First-principles data

Ba3SiS5 in I4/mcm; r²SCAN and r²SCAN+rVV10; static dielectric constant ε0: 14.0
Ba2ZnWO6 in Fm-3m; DFT (r2SCAN); static dielectric constant ε0: 32.0 [experiment: static permittivity 29.1 (ceramic, at 6.8 GHz, sintered at 1330 C)]
La2SF4 in R-3m; DFT (r2SCAN); static dielectric constant ε0: 16.2
SbSiSe3 in R-3; r²SCAN and r²SCAN+rVV10; static dielectric constant ε0: 30.1